Computed values

Ba4SbTe2 (space group I41/amd); r2SCAN+rVV10; volume of the unit cell (28 atoms): 1267 Å³
lillianite (Pb3Bi2S6); vdW-DF3-opt2; volume of the unit cell (44 atoms): 1140 Å³
Hf4InGaO2 (space group P-6m2); LDA; volume of the unit cell: 121.3 Å³; number of atoms in the cell: 8
Rb2CuVS4 (space group Fddd); PBE; volume of the unit cell: 1790 Å³; number of formula units Z: 8; volume per atom: 27.97 Å³